Calculated properties

compound, symmetry, system, theory, remark, result
I4/mmm ZrH2(101) on R-3m BaTiF6(11-20), -, -, r²SCAN+rVV10, -, minimum atom–atom distance between film and substrate 2.16 angstrom; interfacial dipole -0.90 eV
Rh2Pt6Zn, P42/mnm, -, r2SCAN, -, PDOS(E_F) of rhodium 4d orbitals per eV per atom of Rh 1.68; PDOS(E_F) of platinum 5d orbitals per eV per atom of Pt 0.86; PDOS(E_F) of zinc 3d orbitals per eV per atom of Zn 0.016
Zn5Ga8Al, I-4, -, r2SCAN, -, unscreened Drude plasma frequency ħω_p 5.18 eV; lowest principal unscreened plasma frequency 5.05 eV; lowest plasmon frequency 13.60 eV; LSPR quality factor −ε′/ε″ (λ = 633 nm) 0.92; fraction of incident sunlight absorbed by an opaque specimen 20 %; light transmittance τ_v of a 10 nm layer 8 %
Sr3Mn2O8, R-3m, -, PET-OMat-S (machine-learned potential), -, volume 14.2 A^3/atom
WO2(TeO3), Cc, -, r²SCAN shifted to the HSE06 gap, -, photon energy at which the direct absorption coefficient reaches 1 μm⁻¹ 3.75 eV; theoretical absorption onset energy minus bandgap 0.15 eV; photon energy at which the direct absorption coefficient reaches 10 μm⁻¹ 4.45 eV; direct optical absorption coefficient α at λ = 589 nm 0.00 per μm; ideal solar conversion efficiency of a 0.5 micron thick PV cell without phonon-assisted absorption 0.4 %
(1 0 0)-oriented NbCoRuZn surface, F-43m, "top layer a half-occupied layer of NbZn, then CoRu", r2SCAN, -, E_surf 2.89 J/m^2
CH8CuN2O5P2, C2/c, -, r²SCAN+rVV10, -, E above hull 246 meV/atom; E_coh per atom 4.09 eV atom⁻¹; mass per unit volume 2.38 g cm⁻³
KCuH2, C2/m, "+3% uniaxial deformation along [001], cell otherwise fixed", PBEsol, without LO-TO splitting, top zone-centre optical mode 1377 cm^-1
HfZrS2Se2, C2/m, -, rev-vdW-DF2, -, theoretical lowest direct band-gap energy E_dir 0.446 eV
Cd2Zn3SSe4, Cm, -, LDA, -, CBM effective mass 0.08 m0
Hg3SiS2F6, P-3m1, -, r²SCAN+rVV10, has imaginary modes, most negative phonon frequency -47 cm^-1; maximum phonon frequency 763 cm^-1; highest zone-centre LO frequency 763 cm^-1
amorphous Zr54Hf38Ba8 oxynitride with 25% N, -, -, r²SCAN+rVV10, a learned potential made the glass; this method failed its lab check; its conductivities tend to be low, vibrational thermal conductivity at 600 K in the Allen–Feldman model 0.939 W/(m·K)